Crystal; Space group; Method; Result
Ni3IrSi8; #65; MACE-MPA-0 (machine-learned potential); "unit cell volume 335.9 Å³; number of formula units Z 2"
gray Se; -; SCAN; "volume of the conventional unit cell 84.73 Å³; number of atoms in the cell 3"
γ-Mg2SiO4; -; SCAN+rVV10; cell volume V (56 atoms) 517.1 Å³
InAlCu2O4; #10; r2SCAN meta-GGA; "cell volume V 93.88 Å³; number of formula units Z 1"
MgCaRb2Sb2; #115; DFT (PBEsol); volume of the unit cell (Z = 1) 217.7 Å³
Mg2Cu4SiGeS6Se2; Cm; SevenNet-0 (machine-learned potential); unit-cell volume (32 atoms) 644.6 Å³
LaVOTe2; C2/m; r2SCAN+rVV10; "unit-cell volume (20 atoms) 453.2 Å³; volume per atom 22.66 Å³"
Ti4BC; #74; DFT (PBEsol); unit cell volume (24 atoms) 325.9 Å³
LiCd2Ge; #216; DFT (PBE); "volume of the unit cell 320.4 Å³; number of atoms in the cell 16"
Cr5W; #2; r2SCAN meta-GGA; conventional cell volume (Z = 1) 73.08 Å³
FeF3; #92; r2SCAN+U; "unit cell volume 236.3 Å³; number of atoms in the cell 16"
Ca3PBrCl2; #123; vdW-DF2; "unit cell volume 199.5 Å³; number of atoms in the cell 7; volume per atom 28.51 Å³"
GaAlNAs; #6; PET-OMat-S (machine-learned potential); unit cell volume (Z = 4) 272.1 Å³
SnSi5; #156; GFN1-xTB (tight binding); "cell volume 140.4 Å³; number of formula units Z 1"
IrRuBiTeSe2; #7; optB86b-vdW; "unit-cell volume 248.4 Å³; number of atoms in the cell 12"
MnCoS2; #115; r2SCAN+rVV10; unit-cell volume (Z = 1) 77.28 Å³